DFT results

orthorhombic BiSbSe3 (Pnma), Te on Sb's site | DFT-HSE06 | transition level above valence band (+1/-1): 1.17 eV | transition level below conduction band (+1/-1): 0.16 eV